First-principles data

Q: What does r2SCAN give for In substituting for Ga (site 4 of 5) in Ga5AlNP5 [Pm] (1 in 10)?
A: The lattice parameter a is 5.283 Å, the cell length b is 3.779 Å, the cell length c is 11.42 Å, the average distance from the dopant site to its 4 nearest neighbors is 2.501 Å and the change in average atomic volume is 2.066 %.

Task: estimate the r2SCAN result for trigonal TaNbSi$_3$C$_5$ [P3m1] (under 1.5 GPa).
Answer: lattice parameter a 3.178 Å, cell length c 13.53 Å, D$_{calc}$ 5.865 g/cm³, ⟨d$_{NN}$⟩ 1.935 Å, shortest Ta–neighbor distance in the first coordination shell 2.022 Å and distance from Ta to its farthest first-shell neighbor 2.144 Å